First-principles data

NbVIr2O8 (Immm) by SevenNet-0 (machine-learned potential) => conventional cell volume 272.0 Å³, number of atoms in the cell 24, volume per atom 11.33 Å³
Cd1 Ge2 La2 Pt1 (P-6m2, #187) by DFT-PBE => unit cell volume 149.4 Å³, number of atoms in the cell 6
Bi1 In4 P2 Sb1 (P3m1, #156) by optB88-vdW => unit cell volume 254.7 Å³, number of formula units Z 1
Al3 Ni1 Pt1 Rh1 (I4/mmm, #139) by HSE12s => volume of the conventional unit cell 310.9 Å³, number of atoms in the cell 24, volume per atom 12.95 Å³
orthorhombic copper niobate by r2SCAN+U => cell volume V 407.5 Å³, number of atoms in the cell 36
Al2 Mn1 Y6 (P-62m, #189) by DFT-r2SCAN => cell volume (Z = 1) 248.8 Å³
Sn2Pb2SSe3 (P3m1) by DFT-r2SCAN => unit cell volume 276.7 Å³, number of formula units Z 1, volume per atom 34.59 Å³
fluorite-type palladium dihydride by DFT-PBEsol => volume of the conventional unit cell 85.77 Å³, number of formula units Z 4
Pa1 Ru1 Sn1 (P-62m, #189) by DFT-r2SCAN => unit-cell volume 188.3 Å³, number of formula units Z 3, volume per atom 20.92 Å³
Al1 In1 S4 Si1 (I222, #23) by DFT-r2SCAN => cell volume V 360.9 Å³, number of atoms in the cell 14
Pb1 S2 Sn1 (C2/m, #12) by DFT-HSE06 => volume of the unit cell 409.6 Å³, number of atoms in the cell 16
Al3 Mo1 (P6_3/mmc, #194) by PET-OMat-S (machine-learned potential) => conventional cell volume 123.4 Å³, number of formula units Z 2, volume per atom 15.43 Å³
BaY2CuO5 (Y211) (Immm, #71) by DFT-PBEsol => unit cell volume (Z = 2) 242.2 Å³
Ga2 Se4 Te1 (C2/m, #12) by r2SCAN+D4 => unit-cell volume 371.6 Å³, number of atoms in the cell 14
Co3 Ni2 Rh1 (P-62m, #189) by DFT-r2SCAN => unit cell volume (Z = 1) 67.56 Å³
Hf2ZrInC (P4/mmm) by DFT-HSE06 => conventional cell volume (Z = 1) 92.32 Å³
Ge1 Ir2 O6 (P2_1/c, #14) by DFT-r2SCAN => volume of the conventional unit cell 183.8 Å³, number of atoms in the cell 18, volume per atom 10.21 Å³
Au2 V1 (Cmcm, #63) by rev-vdW-DF2 => volume of the conventional unit cell 196.4 Å³, number of atoms in the cell 12
Pd1 Pt1 Ti2 (Cmmm, #65) by DFT-PBEsol => cell volume 119.6 Å³, number of atoms in the cell 8, volume per atom 14.95 Å³
Ga1 Nb6 Sn1 (Pm-3, #200) by DFT-r2SCAN => cell volume 143.3 Å³, number of atoms in the cell 8, volume per atom 17.92 Å³
chalcopyrite LGSe by DFT-PBE => unit cell volume (Z = 4) 384.5 Å³
rutile stannic oxide (P4_2/mnm, #136) by DFT-PBE => cell volume 77.01 Å³, number of atoms in the cell 6
Ag1 Mo1 S1 Sb1 (P6_3mc, #186) by r2SCAN+rVV10 => volume of the unit cell 164.2 Å³, number of formula units Z 2
L12 NbIr3 by DFT-HSE06 => unit cell volume (Z = 1) 58.43 Å³, volume per atom 14.61 Å³
Fe2 In1 Zr2 (Cmmm, #65) by DFT-r2SCAN => volume of the unit cell (Z = 2) 182.5 Å³, volume per atom 18.25 Å³
Al1 As1 Ga2 P4 (Amm2, #38) by DFT-HSE06 => unit-cell volume 335.3 Å³, number of formula units Z 2, volume per atom 20.96 Å³
Al1 Hg1 Zn1 (P4/nmm, #129) by PET-OMAD-S (machine-learned potential) => unit cell volume 109.7 Å³, number of formula units Z 2
Al2 Rh1 Sr1 (Cmcm, #63) by DFT-PBE => volume of the unit cell (Z = 4) 354.9 Å³
S1 Se1 Sn1 (P2/m, #10) by rVV10 => unit cell volume (6 atoms) 155.3 Å³, volume per atom 25.88 Å³
CdAs2 (cadmium diarsenide) (I4_122, #98) by DFT-PBEsol => unit-cell volume 296.0 Å³, number of atoms in the cell 12
Be3 Hg1 S2 Se2 (Pmm2, #25) by DFT-r2SCAN => unit cell volume (8 atoms) 146.4 Å³
B2 CoTi by DFT-r2SCAN => volume of the unit cell 26.68 Å³, number of atoms in the cell 2